Computed values

When Cs$_2$HgPdF$_6$ (cesium mercury palladium fluoride) (space group No. 139) is calculated with r²SCAN, the number of electrons in occupied 5p states per Cs atom is 6.0, the normalized first moment of the occupied Cs 5p projected density of states about the VBM is -7.26 eV, the number of electrons in occupied 5d states per Hg atom is 9.8, the normalized first moment of the occupied Hg 5d projected density of states about the VBM is -5.92 eV, the number of electrons in occupied 4d states per Pd atom is 8.4 and the normalized first moment of the occupied Pd 4d projected density of states about the VBM is -1.39 eV.